DFT results

Sc4AsTe3 (Cmmm) was studied in HSE, where its D(E) averaged from about 0.2 eV below to about 0.2 eV above EF equals 0.393 states/eV per atom.
When bulk O6SrTa2 (orthorhombic, Pnma) is measured, the band gap is 4.4 eV. the (010) O6SrTa2 surface (C2/m, no. 12) (film thickness 5.8 Å) was studied in HSE, where its calculated minimum vertical band gap equals 5.617 eV.
Al4LuNb (F-43m, no. 216) was studied in HSE, where its wavenumber of the lowest-lying optical phonon at the Brillouin zone centre (negative if imaginary) equals 132.9 cm-1.
BaFrNbS4 (P2_1/m, no. 11) was studied in r2SCAN+rVV10 shifted to the HSE06 gap, where its static refractive index n(0) equals 2.20, its ε∞ equals 4.84, its index of refraction at 589 nm equals 2.33, its double refraction at long wavelengths equals 0.086, its Δn(589 nm) equals 0.113 and its Abbe value equals 12.
Within r²SCAN, Th(TeO3)2 (P21/c) is found to have a bulk modulus K of 46 GPa.
Within r²SCAN, zinc blende AlP (F-43m, no. 216) is found to have an average volume per atom of 20.6 Å³/atom.
Within r²SCAN, Cu2NiSr (R-3m, no. 166) is found to have an interband ε2 at 3 eV of 6.7 and an interband ε2 at 5 eV of 3.4.
GeO4Ti (Cmmm, no. 65) (600 K) was studied in r²SCAN, where its wavenumber below which modes carry 50% of the heat in a polycrystal with 100 nm grains equals 176 cm-1 and its wavenumber below which modes carry 90% of the heat in a polycrystal with 100 nm grains equals 403 cm-1.
MnO2Pd (R-3m, no. 166) was studied in GGA-PBEsol (remark: doubtful), where its wavenumber of the lowest-lying optical phonon at the Brillouin zone centre (negative if imaginary) equals 144.2 cm-1.
Ba2Ga7Ni (P-4m2, no. 115) was studied in r²SCAN, where its real dielectric function ε1(633 nm) equals -3.9 and its Im(ε) at 633 nm equals 21.
the (010) Ag7Au2Ga2 surface (C2/m, no. 12) (film thickness 12.0 Å) was studied in HSEsol, where its work function Φ equals 4.43 eV.
Ag6O8SSi (I4_1/amd, no. 141) (300 K) was studied in r²SCAN, where its cubic anharmonicity of the forces at classical thermal amplitudes as a percentage of the harmonic term equals 16 and its percentage contribution of tunneling to thermal conductivity equals 30.
Br2La2OS (Pmc2_1, no. 26) was studied in r2SCAN+rVV10, where its me* equals 1.10 m_0.
Na4PbSi2Se6 (C2) was studied in r2SCAN+rVV10, where its NN Si–Se separation equals 2.28 angstrom, its NN Na–Se separation equals 2.94 angstrom and its NN Pb–Se separation equals 3.07 angstrom.
Al2NP (Cm, no. 8) was studied in r²SCAN, where its E_form equals -0.97 eV/atom.
Within r2SCAN+rVV10, MgScSbO5 (P21/c) is found to have a calculated bandgap energy of 4.05 eV.
Mg3Bi (P63/mmc) was studied in r²SCAN, where its energy width ΔE of the hyperbolic window equals 0.00 eV and its mean interband ε″ (800–2500 nm) equals 53.
Br8Ga2Ge (C2/m, no. 12) was studied in r2SCAN+rVV10, where its electron effective mass at 15° from the normal to the bc plane equals 0.45 m_0, its electron effective mass along b equals 0.75 m_0 and its electron m* at 15° relative to the c axis equals 1.7 m_0.
Pm-3m YbHg(111) on P63/mmc Ru(0001) was studied in r2SCAN+rVV10, where its work of separation W_sep equals 2.65 J m-2, its closest atomic contact across the interface equals 2.77 angstrom and its work function difference (YbHg minus Ru) equals -1.72 eV.
CoInLa5 (P4/mmm, no. 123) was studied in r²SCAN, where its NN La–Co separation equals 3.00 angstrom, its shortest La–La bond length equals 3.18 angstrom and its NN La–In separation equals 3.59 angstrom.
C15H20Cl2NRh (P2_1/m, no. 11) was studied in r2SCAN+rVV10, where its m*h,b equals 11 m_0.
tetragonal Sn(100) on tetragonal MnPd(101) was studied in r2SCAN+rVV10, where its work of separation W_sep equals 2.03 J m-2, its closest atomic contact across the interface equals 2.65 angstrom and its work function difference (Sn minus MnPd) equals -0.753 eV.
Experimentally, BiFeO3 (R3c) has a density of 8.33 g/cm³ (rhombohedral R3c, powder, X-ray density, XRD Rietveld). rhombohedral BiFeO3 (R3c) was studied in r2SCAN+U, where its calculated density equals 8.29 g/cc and its signed distance to the hull of all other phases (positive above) equals 4 meV/atom.
Within r²SCAN, RbURuO6 (Imma) is found to have a total magnetic moment per atom of 0.00 μB per atom.